At the r²SCAN+rVV10 level, triclinic GaMnSb2O6 (No. 2) shows a unit cell volume (20 atoms) of 294.2 Å³.

According to DFT (r2SCAN), La2LuAlO6 (C2/m) has a volume of the conventional unit cell of 255.2 Å³ and a number of formula units Z of 2.